Calculated properties

LiAuF4 (space group C2/c), O on F's site, site 8f at 0.11 0.1 0.68 by r2SCAN with HSE06 band edges => N_unpaired (q = +1) 2, N_unpaired (q = 0) 1, N_unpaired (q = -1) 0.00
Pb2Sn2SSe3 (space group P3m1), at 3 gigapascals by r2SCAN => calculated electronic band gap 0.71 eV
Pb3Zr5O (space group P6_3/mcm), neutral zirconium vacancy defect (17-fold site), 36-atom host supercell by r2SCAN => maximum change in position of a host atom 0.276 Å
Ta2WN3 (space group P31m) by rev-vdW-DF2 (remark: doubtful: the cell's symmetry or starting geometry may have kept it from a lower structure) => near-Fermi-level density of states (DOS, window half-width ≈ 0.4 eV) 0.522 states/eV per atom
AuAsO4 (space group C2/c) by r2SCAN => centre of the most intense infrared absorption band 757 cm⁻¹, integrated molar absorption coefficient of the strongest IR band 1046 km/mol, IR intensity summed over all modes 3642 km/mol, highest polar longitudinal optical phonon frequency 877 cm⁻¹
LiNaS (space group F-43m) by PBEsol+D3(BJ) => me* 0.34 m_0
Ra2OBrF (space group P3m1) by r2SCAN+rVV10 => number of 2p electrons per oxygen atom in filled states 5.5, normalized first moment of the occupied O 2p projected density of states about the VBM -0.38 eV, number of 4p electrons per bromine atom in filled states 5.8, normalized first moment of the occupied Br 4p projected density of states about the VBM -2.67 eV, number of 2p electrons per fluorine atom in filled states 5.8, normalized first moment of the occupied F 2p projected density of states about the VBM -4.48 eV
layered lithium chromite (space group R-3m) by r2SCAN+U => separation of the two highest valence bands in the VBM spin channel 0.13 eV
PtSc2As (space group Amm2) by r2SCAN => N(EF) including spin-orbit coupling 0.35 per eV per atom
Al5Ag7Sr (space group Imm2) by r2SCAN => CIELAB lightness 86, a* coordinate in CIELAB color space -1, b* 1, CIELAB chroma 1
Au2Pd3Ca (space group P6/mmm) by r2SCAN => N(EF) including spin-orbit coupling 0.48 per eV per atom
SnIn3K3Br8 (space group R-3m) by r2SCAN+rVV10 => energy offset between the first and second valence bands 0.00 eV
YScAl4 (space group F-43m) by N12 => near-Fermi-level density of states (DOS, window half-width ≈ 0.2 eV) 0.619 states/eV per atom
ordered In0.75Al1.25O3 (space group Ia-3d) by r2SCAN => average In vibrational frequency ωav 153 cm⁻¹, average Al vibrational frequency ωav 460 cm⁻¹, average O vibrational frequency ωav 480 cm⁻¹
Zr2AlO5 (space group Cmcm) by MACE-MPA-0 (machine-learned potential) => G_VRH 23.70 GPa, isotropic Young's modulus in the Voigt–Reuss–Hill (VRH) scheme 67.42 GPa, isotropic Poisson ratio (VRH) 0.423, longitudinal sound velocity vl (polycrystalline) 6.156 km/s, polycrystalline transverse sound velocity 2.253 km/s, Debye temperature from elastic wave velocities 325.0 K
MnHf6Te2 (space group P-62m) by r2SCAN => mean-field transition temperature TMF 766 K, Weiss constant θ 766 K, bandwidth of the spin-wave dispersion 336 meV
CoCrP (space group Pnma) by r2SCAN => mass density 6.84 g/cm^3
Mn2Ga2S5 (space group P-3m1), at 300 K by r2SCAN+rVV10 => phonon thermal conductivity 4.8 W m⁻¹ K⁻¹, κL (isotopically pure) 4.9 W m⁻¹ K⁻¹, lattice thermal conductivity of a polycrystal with 100 nm grains 3.1 W m⁻¹ K⁻¹, lattice thermal diffusivity 2.5 mm²/s, isochoric heat capacity per unit volume 1.90 MJ/(m³ K), heat-capacity-weighted relative anharmonic linewidth (% of phonon frequency) 3.5
Sc2InS4 (space group Fd-3m) by r2SCAN => scandium electric field gradient (Vzz) -1.10 ×10²¹ V/m², Sc quadrupolar asymmetry parameter ηQ 0.00, unsigned quadrupole coupling constant (QCC) of Sc 5.85 MHz, position of the highest-frequency peak in the scandium NQR spectrum 1.25 MHz, indium electric field gradient (Vzz) 0.00 ×10²¹ V/m², sulfur electric field gradient (Vzz) 7.33 ×10²¹ V/m²
Ta3Sr2Ba5O15 (space group I4) by HSE06 => max. abs. magnetic moment per O atom (within atomic spheres) 0.23 Bohr magnetons
Sr2YNbO6 (space group Fm-3m) by r2SCAN => position of the highest-frequency peak in the oxygen NQR spectrum 0.424 MHz
Ba2VS4 (space group I4/mmm) by HSE06 => calculated electronic band gap 0.00 eV
MoFePt2 (space group I4/mmm) by r2SCAN => D(EF) 0.56 per eV per atom
NpK2SbTe4 (space group P2/m) by r2SCAN+rVV10 => me* 0.27 m_0